Computed values

compound; symmetry; measured; theory; remark; formation energy [eV/atom]
orthorhombic TaSi2; Pnma, #62; TaSi2 (P6222): formation enthalpy = -0.404 eV/atom (298 K); optB86b-vdW; doubtful: it includes the strain energy of another functional's geometry; -0.36
tetragonal NiAl4Si; P4/mmm, #123; -; PBEsol; -; -0.24